{"compound": "fcc Pt(111)/β-WP2(111)", "method": "r²SCAN+rVV10", "work of separation (WoS) [J m⁻²]": 3.63, "closest atomic contact across the interface [angstrom]": 2.20, "contact potential difference V_CPD [eV]": 1.20}
{"compound": "Tl(0001) on top of MoN(10−10)", "method": "r²SCAN+rVV10", "interfacial cleavage energy [J m⁻²]": 1.11, "metal–substrate work of adhesion W_a (not exceeding 2σ_metal) [J m⁻²]": 0.94, "equilibrium contact angle [deg]": 0, "film–substrate separation [angstrom]": 2.33}
{"compound": "cubic TaC(100)/cubic TaN(100)", "method": "r²SCAN+rVV10", "work of separation (WoS) [J m⁻²]": 3.56, "closest atomic contact across the interface [angstrom]": 2.23, "contact potential difference V_CPD [eV]": 0.49}
{"compound": "cubic AlP(110)/rhombohedral KNdS2(10-14)", "method": "r²SCAN+rVV10", "work of separation (WoS) [J m⁻²]": 0.49, "closest atomic contact across the interface [angstrom]": 2.33, "interfacial dipole shift [eV]": 1.28}